DFT results

| Compound | Symmetry | Theory | Absorption cross section per particle volume (C_abs/V) for a small sphere immersed in water, 400 to 700 nm [μm²/μm³] | Absorption cross section per particle volume (C_abs/V) for a small sphere immersed in water, 700 to 1350 nm [μm²/μm³] |
|---|---|---|---|---|
| Ag4PoSe | Amm2 | DFT-r2SCAN | 10 | 4.7 |
| Pt9Sn2Bi | P4/mmm | DFT-r2SCAN | 8.7 | 2.3 |
| BaCa2LaNi | P4/mmm | DFT-r2SCAN | 30 | 7.5 |
| Rh7Pt3 | C2/m | DFT-r2SCAN | 7.1 | 1.5 |
| LaPdSi2 | Cmcm | DFT-r2SCAN | 18 | 6.5 |
| LaY2Pd4Ga2 | C2/m | DFT-r2SCAN | 25 | 5.4 |
| Mg8SnBi2 | C2/m | DFT-r2SCAN | 11 | 4.0 |
| MgAg8Ga6 | R-3 | DFT-r2SCAN | 11 | 2.2 |
| Ag8BiSe6 | R-3 | DFT-r2SCAN | 8.7 | 1.3 |
| ordered Mg2.5Zn0.5Ga | P63/mmc | DFT-r2SCAN | 6.2 | 3.6 |
| Cu2MnSb | P4/mmm | DFT-r2SCAN | 16 | 5.5 |
| Pd5Cu4Ga | P4/mmm | DFT-r2SCAN | 21 | 4.3 |